First-principles data

NiRh₉Pt₂ (space group P4/mmm)
functional: r2SCAN meta-GGA
calculated energy band gap: 0.00 eV

C₈H₁₂MnN₁₀O₂ (space group Cc)
functional: r2SCAN+rVV10
calculated energy band gap: 2.67 eV

Ba₁₀Ge₇O₃ (space group P6̄m2)
functional: r2SCAN meta-GGA
calculated energy band gap: 0.00 eV

Ba₂VSe₄ (space group P2₁/m)
functional: HSE06 hybrid DFT
calculated energy band gap: 1.33 eV

Ni₂Cu (space group C2/c), (001) face, 4.0 Å thick
functional: HSE06 hybrid DFT
calculated energy band gap: 0.00 eV

MoNi₂ (space group P6/mmm)
functional: r2SCAN meta-GGA
calculated energy band gap: 0.00 eV

Ba₃LaInSe₆ (space group R3̄c)
functional: HSE06 hybrid DFT
calculated energy band gap: 2.46 eV

Co3NiAl2 (space group Cm), -1.6% biaxial strain in the (100) plane
functional: HSE06 hybrid DFT
calculated energy band gap: 0.00 eV